r²SCAN gives Pd2MnIn in P4/mmm an E_hull of 25 meV atom⁻¹, an energy of cohesion of 3.99 eV/atom, a density of states at the Fermi level of 0.37 per eV per atom, a γ_bare of 3.52 mJ/(mol K²) and a crystallographic density Dx of 9.76 g/cm3. r²SCAN gives LaPd6As4 in P-6m2, No. 187 an E_hull of 58 meV atom⁻¹, an energy of cohesion of 4.25 eV/atom, a density of states at the Fermi level of 0.46 per eV per atom, a γ_bare of 11.9 mJ/(mol K²) and a crystallographic density Dx of 9.38 g/cm3.